First-principles data

Crystal; Symmetry; System; Functional; Work function Φ [eV]
AlAg₂; Cm; (010)-oriented surface, 7.3-Å-thick slab; HISS; 4.3
PdPtCo₂; P4/nmm; (100)-oriented surface, 5.3-Å-thick slab; DFT-PBEsol; 5.1
La2Pt3Al4Si2; Cmmm; (001) surface, ending in La2PtAl2 over Pt2Al2Si2; DFT-r2SCAN; 3.3
Ba3Rh2RuO9; R3m; (0001) surface, ending in half a plane of O over Ba; DFT-r2SCAN; 4.1
CuFeMnGe₂; Pmma; (101)-oriented surface, top layer Ge, then Fe; DFT-r2SCAN; 4.4
Hf₅CN₄; C2/m; (100)-oriented surface, 9.2-Å-thick slab; HSEsol; 4.1
CuIrMg₃; Cmcm; (100)-oriented surface, 8.9-Å-thick slab; optB86b-vdW; 3.9
RuCoFeSi; F-43m; (110)-oriented surface; r2SCAN+rVV10; 4.8
Zn₈Pd; I4/mmm; (110)-oriented surface, 11.5-Å-thick slab; DFT-HSE06; 4.3
Zr3GaN; Cmcm; (130) surface, ending in Ga over Zr; DFT-r2SCAN; 3.8
NbCr4C3; R-3m; (01-15) surface; DFT-r2SCAN; 4.0
Al₄Pt₄Ba₃; Cmcm; (110)-oriented surface, top layer Ba, then Pt; DFT-r2SCAN; 2.3
Mo₅B₂P; I4/mcm; (001)-oriented surface, top layer P, then 2 Mo; DFT-r2SCAN; 4.7
CsCl-type TlTm; -; (111)-oriented surface, top layer Tm, then Tl; DFT-r2SCAN; 3.0
La₅Ge₃; C2/m; (021)-oriented surface; DFT-r2SCAN; 2.5
RuCr₈; I4/mmm; (110)-oriented surface, 18.1-Å-thick slab; DFT-HSE06; 5.0